When orthorhombic KCa2Cd2Sb3 (space group Pnma) is calculated with r2SCAN+rVV10, the unit cell volume (Z = 4) is 932.8 Å³.
When orthorhombic Cr2SiO6 (space group Pnnm) is calculated with r2SCAN+U, the unit cell volume (18 atoms) is 170.6 Å³.
When monoclinic sodium antimonite (space group C2/c) is calculated with DFT (r2SCAN), the unit cell volume is 247.2 Å³, the number of atoms in the cell is 16 and the volume per atom is 15.45 Å³.
We ran r2SCAN+D4 on triclinic NbMoSb3Se2S2 (space group P-1) and found that its unit cell volume (36 atoms) is 874.1 Å³.
We ran DFT (r2SCAN) on monoclinic Pb2Ge3Si7 (space group Cm) and found that its unit cell volume is 558.4 Å³, its number of formula units Z is 2 and its volume per atom is 23.27 Å³.
We ran rSCAN on hexagonal aluminum nitride (space group P-6m2) and found that its unit cell volume is 17.57 Å³, its number of formula units Z is 1 and its volume per atom is 8.783 Å³.
When monoclinic Ni4GeB (space group C2/c) is calculated with DFT (r2SCAN), the unit cell volume (Z = 4) is 247.0 Å³.
When tetragonal WSn (space group I4/mmm) is calculated with rev-vdW-DF2, the unit cell volume is 171.0 Å³ and the number of formula units Z is 4.